Simulation summary

Q: What does optB86b-vdW give for PbPtI6 [R-3]?
A: The density ρ is 6.55 g/cm³ and the formation energy ΔEcp relative to the most competing phases is 58 meV per atom.

When Ti3InN (Pm-3m) is measured, the density is 6.15 g/cm³ (cubic, X-ray density).
Task: estimate the PBE result for inverse perovskite Ti3InN.
Answer: density ρ 6.11 g/cm³, cohesive energy of the solid 5.55 eV/atom and density of states at the Fermi level 0.98 per eV per atom

In experiments on Fe2O3 (R-3c), the density is 5.26 g/cm³ (α (hematite)).
Q: What does r2SCAN+U give for hematite (Fe2O3)?
A: The density ρ is 5.23 g/cm³ and the formation energy ΔEcp relative to the most competing phases is -71 meV per atom.

When K3AgO2 (P212121) is measured, the density is 3.45 g/cm³ (single crystal).
Task: estimate the r2SCAN result for K3AgO2 [Ibam].
Answer: density ρ 3.50 g/cm³ and cohesive energy of the solid 2.90 eV/atom

Task: estimate the r2SCAN+U result for FePdO2 [R-3m].
Answer: density ρ 6.87 g/cm³, formation energy ΔEcp relative to the most competing phases 65 meV per atom and density of states at the Fermi level 0.13 per eV per atom

Task: estimate the r2SCAN result for NaCd2F5 [C2/c].
Answer: density ρ 5.00 g/cm³, formation energy ΔEcp relative to the most competing phases 51 meV per atom and cohesive energy of the solid 3.51 eV/atom

Q: What does r2SCAN+rVV10 give for BaSnF6 [R-3]?
A: The density ρ is 5.41 g/cm³, the formation energy ΔEcp relative to the most competing phases is -121 meV per atom and the cohesive energy of the solid is 4.80 eV/atom.

Q: What does r2SCAN give for Hf2Ta2O9 [P-1]?
A: The density ρ is 9.48 g/cm³, the formation energy ΔEcp relative to the most competing phases is 65 meV per atom and the cohesive energy of the solid is 7.52 eV/atom.

Task: estimate the r2SCAN+U result for NiCoF6 [P21/c].
Answer: density ρ 4.29 g/cm³ and formation energy ΔEcp relative to the most competing phases 18 meV per atom

Q: What does r2SCAN+rVV10 give for NaHSe [R3m]?
A: The density ρ is 3.02 g/cm³, the formation energy ΔEcp relative to the most competing phases is -44 meV per atom and the cohesive energy of the solid is 2.76 eV/atom.

Experimentally, LiF (Fm-3m) has a cohesive energy of 204 kcal/mol (six-coordinate structure). Experimentally, LiF (cubic, Fm-3m) has a density of 2.635 g/cm³ (293 K).
Task: estimate the r2SCAN+rVV10 result for LiF [Amm2].
Answer: density ρ 2.30 g/cm³, formation energy ΔEcp relative to the most competing phases 60 meV per atom and cohesive energy of the solid 4.40 eV/atom

Q: What does r2SCAN+rVV10 give for BaSiAs2 [I-42d]?
A: The density ρ is 4.90 g/cm³, the formation energy ΔEcp relative to the most competing phases is 23 meV per atom and the cohesive energy of the solid is 4.09 eV/atom.

Task: estimate the r2SCAN result for Zr2Sb [I4/mmm].
Answer: density ρ 7.42 g/cm³, formation energy ΔEcp relative to the most competing phases -26 meV per atom, cohesive energy of the solid 5.39 eV/atom and density of states at the Fermi level 0.64 per eV per atom

Q: What does PBE give for ScNiSi2 [Cmcm]?
A: The density ρ is 4.63 g/cm³, the cohesive energy of the solid is 5.18 eV/atom and the density of states at the Fermi level is 0.60 per eV per atom.

Q: What does r2SCAN+rVV10 give for filled beta-cristobalite-type CsTaN2 [Fd-3m]?
A: The density ρ is 6.53 g/cm³ and the cohesive energy of the solid is 5.84 eV/atom.

Q: What does r2SCAN+rVV10 give for Ra3SbO [Pm-3m]?
A: The density ρ is 7.92 g/cm³, the formation energy ΔEcp relative to the most competing phases is 88 meV per atom, the cohesive energy of the solid is 3.72 eV/atom and the density of states at the Fermi level is 0.50 per eV per atom.

Measurements on Zn2P2S6 (C2/m) find a density of 3.18 g/cm³ (monoclinic).
Q: What does r2SCAN+D4 give for Zn2P2S6 [C2/m]?
A: The density ρ is 3.22 g/cm³ and the formation energy ΔEcp relative to the most competing phases is 0 meV per atom.

Task: estimate the r2SCAN result for Cd3MnTe2Se2 [C2].
Answer: density ρ 5.40 g/cm³, formation energy ΔEcp relative to the most competing phases 31 meV per atom and cohesive energy of the solid 2.68 eV/atom

Q: What does r2SCAN+U give for Sr4Mn3O9 [Immm]?
A: The density ρ is 5.30 g/cm³, the formation energy ΔEcp relative to the most competing phases is 40 meV per atom and the density of states at the Fermi level is 0.06 per eV per atom.

Task: estimate the r2SCAN result for Li3Zn [R-3m].
Answer: density ρ 2.17 g/cm³, formation energy ΔEcp relative to the most competing phases 17 meV per atom, cohesive energy of the solid 1.64 eV/atom and density of states at the Fermi level 0.35 per eV per atom

Task: estimate the r2SCAN+D4 result for ZnSi3As2 [I-4m2].
Answer: density ρ 3.98 g/cm³

In experiments on RbAu (CsCl type, Pm-3m), the density is 6.78 g/cm³.
Task: estimate the r2SCAN+rVV10 result for RbAu [Fm-3m].
Answer: density ρ 5.85 g/cm³, formation energy ΔEcp relative to the most competing phases 111 meV per atom and cohesive energy of the solid 2.47 eV/atom

As measured, unstrained HfN (cubic, Fm-3m) has a density of 13.7 g/cm³ (approximate).
Task: estimate the PBEsol result for rock-salt HfN [Fm-3m] (+1.2% biaxial strain in the (110) plane).
Answer: density ρ 13.80 g/cm³, mean nearest-neighbor separation 2.255 Å, shortest Hf–neighbor distance in the first coordination shell 2.255 Å, longest Hf–neighbour distance in the first coordination sphere 2.278 Å and ε⊥ (normal to the (110) plane) -0.823 %

Q: What does r2SCAN give for MgBe3O4 [P-43m]?
A: The density ρ is 2.98 g/cm³ and the formation energy ΔEcp relative to the most competing phases is 179 meV per atom.